Computed values

With r2SCAN, we obtain for PtP2O7 in P21/c (at 300 K) a lattice thermal conductivity (a) of 6.8 W/(m K), a lattice thermal conductivity (b) of 6.7 W/(m K) and a lattice thermal conductivity (c) of 9.8 W/(m K). Calculations on orthorhombic CaAlSiO4(OH) in P212121, No. 19 (T = 300 K) with r2SCAN yield a lattice thermal conductivity (a) of 8.2 W/(m K), a lattice thermal conductivity (b) of 6.5 W/(m K) and a lattice thermal conductivity (c) of 9.5 W/(m K). With r2SCAN, we obtain for hexagonal BaAl(BO3)F2 in P-62c, No. 190 (T = 600 K) a lattice thermal conductivity of 1.7 W/(m K), an isotopically pure lattice thermal conductivity of 1.7 W/(m K), a lattice thermal conductivity in 100 nm grains of 1.5 W/(m K), a lattice thermal diffusivity of 0.56 mm²/s, an isochoric heat capacity of 3.00 MJ/(m³ K) and a heat capacity weighted anharmonic linewidth percent of frequency of 5.5. With r2SCAN, we obtain for trigonal BaSiTeO6 in P-31c, No. 163 (T = 600 K) a lattice thermal conductivity (a) of 5.0 W/(m K), a lattice thermal conductivity (b) of 5.0 W/(m K) and a lattice thermal conductivity (c) of 2.4 W/(m K). Calculations on triclinic ordered Hf0.875Ti0.125O2 in P-1, No. 2 (T = 300 K) with r2SCAN yield a lattice thermal conductivity of 5.6 W/(m K), an isotopically pure lattice thermal conductivity of 5.6 W/(m K), a lattice thermal conductivity in 100 nm grains of 4.1 W/(m K), a lattice thermal diffusivity of 2.0 mm²/s, an isochoric heat capacity of 2.75 MJ/(m³ K) and a heat capacity weighted anharmonic linewidth percent of frequency of 1.8. With r2SCAN+U, we obtain for monoclinic magnesium manganese oxide Mg2Mn3O8 in C2/m, No. 12 (T = 600 K) a lattice thermal conductivity (a) of 6.1 W/(m K), a lattice thermal conductivity (b) of 9.2 W/(m K) and a lattice thermal conductivity (c) of 10 W/(m K). Calculations on triclinic calcium cobalt oxide Ca2Co3O8 in P-1, No. 2 (T = 600 K) with r2SCAN+U yield a lattice thermal conductivity of 8.0 W/(m K), an isotopically pure lattice thermal conductivity of 8.0 W/(m K), a lattice thermal conductivity in 100 nm grains of 5.9 W/(m K), a lattice thermal diffusivity of 2.4 mm²/s, an isochoric heat capacity of 3.41 MJ/(m³ K) and a heat capacity weighted anharmonic linewidth percent of frequency of 1.7. With r2SCAN, we obtain for Al5P3S3 in Pmm2 (at 300 K) a lattice thermal conductivity (a) of 40 W/(m K), a lattice thermal conductivity (b) of 16 W/(m K) and a lattice thermal conductivity (c) of 24 W/(m K). Calculations on monoclinic LiSrSbS3 in P21/c, No. 14 (T = 300 K) with r2SCAN yield a lattice thermal conductivity (a) of 1.6 W/(m K), a lattice thermal conductivity (b) of 1.3 W/(m K) and a lattice thermal conductivity (c) of 1.2 W/(m K). With r2SCAN, we obtain for monoclinic BaTeO4 in P21/c, No. 14 (T = 600 K) a lattice thermal conductivity (a) of 1.0 W/(m K), a lattice thermal conductivity (b) of 1.5 W/(m K) and a lattice thermal conductivity (c) of 0.84 W/(m K). Calculations on ZnGaAlS4 in I-4 (at 300 K) with r2SCAN yield a lattice thermal conductivity (a) of 12 W/(m K), a lattice thermal conductivity (b) of 12 W/(m K) and a lattice thermal conductivity (c) of 16 W/(m K). Calculations on monoclinic Ca6SeS5 in C2/m, No. 12 (T = 300 K) with r2SCAN yield a lattice thermal conductivity (a) of 10 W/(m K), a lattice thermal conductivity (b) of 10 W/(m K) and a lattice thermal conductivity (c) of 11 W/(m K).